First-principles data

According to r2SCAN, CoNi2 [I4/mmm] has an electric field gradient (EFG) Vzz at cobalt nuclei of -1.39 ×10²¹ V/m², an EFG asymmetry parameter η at the Co site of 0.00, an absolute value of eQV_zz/h at the cobalt nucleus of 14.1 MHz, a highest zero-field quadrupole resonance frequency of the Co nuclei of 3.02 MHz, an electric field gradient (EFG) Vzz at nickel nuclei of -0.55 ×10²¹ V/m² and an EFG asymmetry parameter η at the Ni site of 0.00.
According to r2SCAN, TiPd6Ag [P4/mmm] has an electric field gradient (EFG) Vzz at titanium nuclei of -1.36 ×10²¹ V/m², an EFG asymmetry parameter η at the Ti site of 0.00, an absolute value of eQV_zz/h at the titanium nucleus of 8.15 MHz, a highest zero-field quadrupole resonance frequency of the Ti nuclei of 1.75 MHz, an electric field gradient (EFG) Vzz at silver nuclei of 1.77 ×10²¹ V/m² and an EFG asymmetry parameter η at the Ag site of 0.00.